double perovskite barium magnesium tungstate, free holes; r2SCAN + spin-orbit coupling; thermopower at 600 K for a doping level of 1e+18 cm⁻³ 827 uV/K; thermopower at 600 K for a doping level of 1e+19 cm⁻³ 629 uV/K; thermopower at 600 K for a doping level of 1e+20 cm⁻³ 431 uV/K; thermopower at 600 K for a doping level of 1e+21 cm⁻³ 234 uV/K
HgCd2Se3 [Cc, #9], Se on the Cd site (Se_Cd), 4a site at (0.5, 0.08, 0.5); r2SCAN+rVV10 with HSE06 band edges (remark: further charges may be stable); number of unpaired electrons (q = +2) 0.00; number of unpaired electrons (q = +1) 1; number of unpaired electrons (q = 0) 0.00
Ca2(CN2)F2 [P-3m1, #164]; r2SCAN; √⟨u²⟩ per Cartesian component for Ca at 0 K 0.048 Å; √⟨u²⟩ per Cartesian component for C at 0 K 0.058 Å; √⟨u²⟩ per Cartesian component for N at 0 K 0.064 Å; √⟨u²⟩ per Cartesian component for F at 0 K 0.061 Å
(010) CdBe2Se3 surface [Fdd2, #43]; r2SCAN+rVV10; surface electron affinity (semilocal DFT) 3.08 eV; surface ionisation energy I at the semilocal level 5.98 eV
ScVSbO6 [C2/c, #15]; r2SCAN+U shifted to the HSE06 gap; refractive index (589 nm, 15° from c) 2.07; n(589 nm) at 16° from the a axis 2.27; refractive index along the b axis at 589 nm 2.30
CaAu2Zn9 [I41/amd, #141]; r2SCAN; Fermi-level density of states g(EF) in the presence of SOC 0.29 per eV per atom
α-PbO2-type manganese(II) fluoride, temperature: 300 K; r2SCAN+U; frequency below which phonons contribute 50% of κL in 100 nm grains 76 cm^-1; frequency below which phonons contribute 90% of κL in 100 nm grains 235 cm^-1
a-Zr18.3Hf15O66.7; r2SCAN (remark: a learned potential made the glass); static dielectric constant 20.584